At the r²SCANh level, Ca2CdN2 [I4/mmm, No. 139] shows a volume of the unit cell of 170.9 Å³, a number of atoms in the cell of 10 and a volume per atom of 17.09 Å³. At the PET-OMat-S (machine-learned potential) level, NiPtV3 [Cmcm, No. 63] shows a volume of the unit cell (Z = 4) of 264.0 Å³. At the PET-OMAD-S (machine-learned potential) level, Hf8Sn [I4/mmm, No. 139] shows a volume of the unit cell of 387.4 Å³ and a number of atoms in the cell of 18. According to DFT-PBEsol, ruthenium monosilicide [Fm-3m, No. 225] has a volume of the unit cell of 113.6 Å³ and a number of atoms in the cell of 8. At the DFT-PBE level, ClMn2N [Pna2_1, No. 33] shows a volume of the unit cell of 265.6 Å³ and a number of formula units Z of 4. According to r²SCAN+rVV10, Tl5Tm2Bi3Te10 [C2/m] has a volume of the unit cell of 1390 Å³ and a number of atoms in the cell of 40. According to DFT-r2SCAN, PtTiZn2 [Cmcm, No. 63] has a volume of the unit cell (Z = 4) of 236.8 Å³. According to MACE-MPA-0 (machine-learned potential), germanium monohydride [P4_2/mmc, No. 131] has a volume of the unit cell of 48.47 Å³ and a number of formula units Z of 2. According to DFT-PBE, calcite-type nickel(II) carbonate has a volume of the unit cell (hexagonal axes, 30 atoms) of 277.2 Å³. According to Tersoff (force field), GeSi [P-3m1, No. 164] has a volume of the unit cell of 85.08 Å³ and a number of formula units Z of 2. According to r²SCAN+rVV10, RbSe4SrTa [P2_1/m, No. 11] has a volume of the unit cell (14 atoms) of 453.2 Å³. At the PET-OMAD-S (machine-learned potential) level, Cd4TeSe2S [P-42m] shows a volume of the unit cell of 229.3 Å³, a number of atoms in the cell of 8 and a volume per atom of 28.66 Å³. At the DFT-r2SCAN level, Ca8Sb4H2O [I4/mmm] shows a volume of the unit cell of 724.8 Å³ and a number of atoms in the cell of 30. According to DFT-HSE06, IrMoV2 [P4/mmm, No. 123] has a volume of the unit cell of 54.97 Å³ and a number of formula units Z of 1. According to revPBE+D3(BJ), BiSbTe3 [R3m, No. 160] has a volume of the unit cell (hexagonal axes) of 478.5 Å³ and a number of atoms in the cell of 15. According to SevenNet-0 (machine-learned potential), FeNi [Imma, No. 74] has a volume of the unit cell of 181.0 Å³, a number of formula units Z of 8 and a volume per atom of 11.32 Å³. According to DFT-r2SCAN, Cu3Au-type Cu3Pt has a volume of the unit cell of 50.24 Å³, a number of formula units Z of 1 and a volume per atom of 12.56 Å³. At the PET-OMAD-S (machine-learned potential) level, Ag2Ga4Sc3 [C2/m, No. 12] shows a volume of the unit cell of 319.4 Å³, a number of formula units Z of 2 and a volume per atom of 17.75 Å³. According to TPSS, Al3O6Sc [Cm, No. 8] has a volume of the unit cell (Z = 2) of 208.6 Å³. At the OFR2 level, L21 Ni2SnV shows a volume of the unit cell (Z = 4) of 215.2 Å³ and a volume per atom of 13.45 Å³. At the DFT-PBEsol level, Co2MnTa [Fm-3m, No. 225] shows a volume of the unit cell of 202.9 Å³, a number of atoms in the cell of 16 and a volume per atom of 12.68 Å³. According to DFT-PBEsol, BaCrNiAs2 [I-4m2] has a volume of the unit cell (10 atoms) of 198.2 Å³. At the DFT (LDA) level, GeSi7 [R3m] shows a volume of the unit cell (hexagonal axes, 24 atoms) of 481.7 Å³ and a volume per atom of 20.07 Å³. According to DFT-HSE06, HfO5Sb2 [Pbcn, No. 60] has a volume of the unit cell (32 atoms) of 505.3 Å³ and a volume per atom of 15.79 Å³.